DFT results

r²SCAN+rVV10 gives Ba4As2P (I-42d) a volume of the unit cell of 955.6 Å³ and a number of atoms in the cell of 28. DFT (PBEsol) gives Cs3NaSe (Pm-3m) a volume of the unit cell of 335.6 Å³ and a number of atoms in the cell of 5.